Calculated properties

According to r2SCAN+U+rVV10, CdI2-type NiO2 (temperature: 600 K) has a frequency below which heat is carried in 100 nm grains (50%) of 203 cm-1 and a frequency below which heat is carried in 100 nm grains (90%) of 382 cm-1.
According to HSE06 hybrid DFT, a La dopant on an Al site (La_Al) in Al3NO3 glass (avg. over sites) (remark: this method failed its lab check in oxides; a learned potential made the glass; the carrier often lies away from the defect) has a transition level above valence band (+1/0) of 0.86 eV and a transition level below conduction band (+1/0) of 3.71 eV.